First-principles data

Crystal; Space group; Functional; Result
Ir3Ni; P-6m2; MACE-MPA-0 (machine-learned potential); "volume of the unit cell 54.95 Å³; number of atoms in the cell 4; volume per atom 13.74 Å³"
orthorhombic Ti2Zr3N5; Immm; revPBE; "volume of the unit cell 227.0 Å³; number of formula units Z 2"
hexagonal HfCuGa; P-6m2; LDA; "volume of the unit cell 91.87 Å³; number of formula units Z 2"
monoclinic VPtSe4; P2/m; PBE+D3(BJ); "volume of the unit cell 120.3 Å³; number of formula units Z 1; volume per atom 20.04 Å³"
tetragonal Cu2ZnTiS4; I-42m; PBEsol; "volume of the unit cell 293.6 Å³; number of formula units Z 2"
monoclinic MoWCo3; Cc; r²SCAN; volume of the unit cell (Z = 4) 245.8 Å³
NiAs-type ScTe; P63/mmc; HSE06; "volume of the unit cell (Z = 2) 101.4 Å³; volume per atom 25.36 Å³"
AlGaP2; Cm; GFN1-xTB (tight binding); "volume of the unit cell (24 atoms) 553.5 Å³; volume per atom 23.06 Å³"